Crystal & Space group & System & Functional & Remark & Calculated energy gap [eV] & expt. \\
\hline
AgGaSiSe$_{4}$ & I-4, No. 82 & - & HISS & - & 3.05 & AgGaSiSe4 (orthorhombic): band gap = 2.42 eV (100 K) \\
spinel CdIn$_{2}$O$_{4}$ & Fd-3m, No. 227 & - & r2SCAN meta-GGA & - & 1.57 & - \\
TlSb$_{3}$S$_{5}$ & P2$_{1}$/c, No. 14 & - & HSE06 hybrid DFT & - & 2.12 & - \\
Au8AgSn2 & C2/m & - & BLYP & - & 0.00 & - \\
Mg$_{2}$Pt$_{6}$B & Fm-3m, No. 225 & - & HSE06 hybrid DFT & - & 0.00 & - \\
Mg$_{5}$NiPdO$_{8}$ & Immm, No. 71 & - & HSE06 hybrid DFT & - & 1.00 & - \\
Mn$_{6}$SiGeC$_{2}$ & I-42m, No. 121 & +2% isotropic strain within the (001) plane & HSE06 hybrid DFT & doubtful: it relaxed to a cell whose proportions differ from the given one's by over 8% & 0.00 & - \\
Ti4Si5Ge3 & Cm & - & r2SCAN meta-GGA & - & 0.00 & - \\